Computed values

| Compound | Space group | Method | Minimum electron effective mass m*_e,min over all directions [m_0] | Conduction-band effective mass along the heaviest axis [m_0] | m_e* (DOS) [m_0] | Conduction band effective density of states N_c at 300 K [per cm³] | Effective mass of holes [m_0] | Effective mass of holes m_h along the lowest-mass direction [m_0] | lab value |
|---|---|---|---|---|---|---|---|---|---|
| BiSbTe₃ | #10 | HSE06 with spin–orbit coupling | 0.10 | 0.98 | 0.29 | 3.9e+18 | 0.15 | 0.12 | BiSbTe3 (R-3m): hole mass = 0.14 m_e (single crystal, cyclotron mass, field normal to sample surface, p-type metallic sample, Shubnikov-de Haas oscillations) |